First-principles data

r²SCAN predicts that rocksalt InAs has a work of adhesion W$_{ad}$ on Zn(0001) (r2SCAN) of 0.66 J m⁻², a γ$_{int}$ with Zn(0001) (r2SCAN) of 0.09 J m⁻² and a ratio of work of adhesion to work of cohesion for the interface with Zn(0001) (DFT-r2SCAN) of 0.85.
HSE06 predicts that a Lu$_\text{Y}$ center in Y$_2$FePt$_3$Si$_4$ [C222] (1/6 substitution) has a ΔE$_{sub}$ of 0.3 eV.
r2SCAN+rVV10 gives K3UTe4 [#13] a maximum local spin magnetic moment μ$_{spin}$ within a sphere of 1.71 μ_B.
r²SCAN predicts that Ba$_2$Rh$_5$B$_4$ [Fmmm] has an interband contribution to ε$_2$ at 3 eV of 11 and an interband contribution to ε$_2$ at 5 eV of 8.0.
r2SCAN with HSE06 band edges predicts that an Al$_\text{Zn}$ center in ZnBe$_2$S$_3$ [Fdd2] (optimal growth conditions for forming the defect) (remark: further charges may be stable) has a formation energy E$_f$ of the defect with charge +1 for a Fermi level at the top of the valence band of -2.08 eV and a formation energy E$_f$ of the defect with charge -1 for a Fermi level at the top of the valence band of 5.45 eV.
r2SCAN+rVV10 gives Cs$_3$Rb$_2$BaBr$_6$ [C2/m] a mean Bader atomic volume of cesium of 42.9 Å^3, a mean Bader atomic volume of rubidium of 30.0 Å^3, a mean Bader atomic volume of barium of 32.1 Å^3 and a mean Bader atomic volume of bromine of 48.5 Å^3.
r²SCAN predicts that TaVRhIr [I-4m2] has a CIELAB lightness of 80, an a* coordinate in CIELAB color space of 0.00, a CIELAB yellow-blue coordinate b* of -3 and a C*$_{ab}$ of 3.
As measured, unstrained TiO2 (anatase, I41/amd) has a band gap of 3.25 eV. r²SCAN predicts that anatase TiO$_2$ [I4$_1$/amd] ((001) plane strained biaxially by -2%) has a calculated energy band gap of 2.7 eV.
r²SCAN gives low quartz (SiO$_2$) ([0001]–[11-20] shear strain: +1.5%) (remark: doubtful) a hole effective mass m$_h$* harmonically averaged over directions of 3.597 mₑ.
LDA predicts that the SrTeO$_4$(001) surface [C2/c] (film 4.1 angstroms in thickness) has a surface EA of 4.5 eV.
r2SCAN+rVV10 shifted to the HSE06 gap predicts that AgBrCl$_6$ [P-1] has a long-wavelength index of refraction of 2.74, an electronic part of the relative permittivity (ε$_{el}$) of 7.53, a birefringence in the long-wavelength limit of 1.703, a birefringence at 589 nm of 1.185 and a direct absorption onset at α = 1 μm⁻¹ of 1.55 eV.
HSE06 with spin–orbit coupling predicts that n-type conduction in Sr$_2$IrTaO$_6$ [C2/m] has a Seebeck coefficient at 600 K and a carrier concentration of 1e+18 cm⁻³ of -670 uV/K, a Seebeck coefficient at 600 K and a carrier concentration of 1e+19 cm⁻³ of -472 uV/K, a Seebeck coefficient at 600 K and a carrier concentration of 1e+20 cm⁻³ of -276 uV/K and a Seebeck coefficient at 600 K and a carrier concentration of 1e+21 cm⁻³ of -100 uV/K.
PBEsol predicts that NpAl$_4$ [C2/c] (remark: not the ground state) has a density of states within about 0.4 eV of the Fermi energy of 1.461 states/eV per atom, a spin polarization near the Fermi level of 68.15 % and a largest atomic spin magnetic moment of 3.454 μ_B.
r2SCAN with spin–orbit coupling gives n-type conduction in Sr$_2$MgP$_2$ [Cmc2$_1$] a peak thermoelectric power factor per relaxation time at room temperature for a thermopower magnitude of 100 μV/K or more of 3.7 ×10¹⁰ W/(m K² s) and a peak thermoelectric power factor per relaxation time at 600 K for a thermopower magnitude of 100 μV/K or more of 15 ×10¹⁰ W/(m K² s).
r2SCAN+rVV10 gives the (110) surface of Sr2PtAu [Fm-3m] an electron work function of 2.5 eV.
MACE-MPA-0 (machine-learned potential) predicts that a neutral V$_\text{Nb}$ center in Nb$_2$InC MAX phase [P6$_3$/mmc] (32-atom cell, chemical potentials of the pure elements) has a defect formation energy of 3.4 eV.